Simulation summary

Q: What does r²SCAN give for Pb2BrClF2 [P21/m]?
A: The unit-cell volume (Z = 2) is 257.4 Å³.